Calculated properties

Within r2SCAN with spin–orbit coupling, In2AlP3 [I-4m2] is found to have a undoped Seebeck coefficient with scattering by density of states (900 K) of -853 μV/K.

Within HSE06 with spin–orbit coupling, AgScS2 [P-3m1] is found to have a undoped Seebeck coefficient with scattering by density of states (900 K) of 221 μV/K.

Within HSE06 with spin–orbit coupling, Sr2ZnSbN [P21/m] is found to have a undoped Seebeck coefficient with scattering by density of states (600 K) of 824 μV/K and a undoped Seebeck coefficient with scattering by density of states (900 K) of 562 μV/K.

Within r2SCAN with spin–orbit coupling, AgRhF4 [P21/c] (remark: The undoped crystal's own electrons and holes change the coefficient by 10 μV/K or more up to 10¹⁸ per cm³ at 600 K and up to 10¹⁹ at 900 K, and the second set's often at heavier doping and lower temperature too. Those values hang on the gap, and on giving electrons and holes the same relaxation time. r2SCAN usually makes a gap too narrow. HSE06 gives these bands a gap of 2.27 eV) is found to have a undoped Seebeck coefficient with scattering by density of states (600 K) of 304 μV/K and a undoped Seebeck coefficient with scattering by density of states (900 K) of 132 μV/K.